LuAgTe2 [I41/amd]; r2SCAN+rVV10; unit cell volume 446.4 Å³; number of atoms in the cell 16; volume per atom 27.90 Å³
Cu2ZnMo2O8 [R3]; DFT (r2SCAN); unit cell volume (hexagonal axes) 1704 Å³; number of formula units Z 9
LaPd2Pt3 [P6/mmm]; DFT (r2SCAN); unit cell volume (6 atoms) 111.0 Å³
TbTiVN4 [Pnma]; DFT (r2SCAN); unit cell volume 338.5 Å³; number of atoms in the cell 28
TiSi3C4 [R3m]; DFT (PBEsol); unit cell volume (hexagonal axes) 263.0 Å³; number of formula units Z 3
Au2AgAl [I4/mmm]; DFT (r2SCAN); unit cell volume 133.6 Å³; number of atoms in the cell 8
cubic Sc2O3; DFT (r2SCAN); unit cell volume (Z = 16) 951.2 Å³
GaB2NP2 [P3m1]; PET-MAD-S 1.6 (machine-learned potential); unit cell volume 70.36 Å³; number of atoms in the cell 6
stannite-type Cu2HgSiTe4; hybrid DFT (HSE06); unit cell volume (Z = 2) 451.4 Å³
Pb2SeTe [Imma]; hybrid DFT (HSE06); unit cell volume 1023 Å³; number of formula units Z 8
MgBe5S2Te4 [P3m1]; vdW-DF2; unit cell volume 272.8 Å³; number of atoms in the cell 12
LaInN2 [R-3m]; DFT (r2SCAN); unit cell volume (hexagonal axes) 184.6 Å³; number of atoms in the cell 12
TiAu2 [I4/mmm]; DFT (r2SCAN); unit cell volume 101.2 Å³; number of atoms in the cell 6
BaGa2Si2 [Cmcm]; MACE-MPA-0 (machine-learned potential); unit cell volume (20 atoms) 463.2 Å³
Pb3SSeTe [I4mm]; DFT (PBEsol); unit cell volume 352.9 Å³; number of atoms in the cell 12
Ba2ZrSnO6 [R-3]; hybrid DFT (HSE06); unit cell volume (hexagonal axes, 30 atoms) 430.1 Å³; volume per atom 14.34 Å³
ScCuAl2 [P4/mmm]; PET-OMat-S (machine-learned potential); unit cell volume 65.45 Å³; number of formula units Z 1; volume per atom 16.36 Å³
La3BeCrS7 [P63]; DFT (r2SCAN); unit cell volume (24 atoms) 536.9 Å³
beta-K2CO3 [C2/c]; DFT (r2SCAN); unit cell volume (24 atoms) 372.0 Å³
CaAu2F12 [P-4m2]; r2SCAN+rVV10; unit cell volume (15 atoms) 233.8 Å³
Ga6NP4As [R3]; DFT (r2SCAN); unit cell volume (hexagonal axes) 677.6 Å³; number of formula units Z 3; volume per atom 18.82 Å³
La2ScGaO6 [C2/m]; hybrid DFT (HSE06); unit cell volume 249.3 Å³; number of formula units Z 2; volume per atom 12.47 Å³
InPS4 [I-4]; DFT-LDA; unit cell volume 271.0 Å³; number of formula units Z 2
CuHg2AlSe4 [I-42m]; N12; unit cell volume (16 atoms) 402.2 Å³